Simulation summary

Q: What does B3LYP give for Zn2SnGeN4 (I-4)?
A: The lowest optical phonon at the zone centre (negative if imaginary) is 160.2 cm⁻¹.

Task: estimate the DFT-r2SCAN result for W2Mo4C5Si (P3m1).
Answer: computed band gap 0.00 eV